Simulation summary

Compound; Space group; Functional; Narrowing of the bands at the Fermi level by G0W0 from r2SCAN [%]; Occupied bandwidth by G0W0 from r2SCAN [eV]; Quasiparticle weight Z at the Fermi level by G0W0 from r2SCAN
Bi2Ge3Te6; R3m; G₀W₀@r2SCAN; -9; 14.47; 0.754